Computed values

Ra3HgTa2O9 in P-3m1 was studied in DFT-r2SCAN, where its hole effective mass mh* in the (001) plane equals 0.85 mₑ and its mh* along c equals 0.88 mₑ.
Within r²SCAN+rVV10, CsLiPm2S4 in Cmcm is found to have a mh* along c of 0.86 mₑ, an a-axis hole effective mass of 2.1 mₑ and a mh* (∥ b) of 4.5 mₑ.